crystal, space group, method, result
AgZn4Ga, "F-43m, no. 216", r2SCAN, formation energy relative to the convex hull 97 meV atom⁻¹; E_coh 1.86 eV per atom; N(E_F) 0.24 per eV per atom; γ_bare 3.36 mJ/(mol K²); density 7.83 g cm⁻³
TiRu3O8, "Immm, no. 71", PBEsol+DMFT, Sommerfeld constant 43.57 mJ/(mol K²)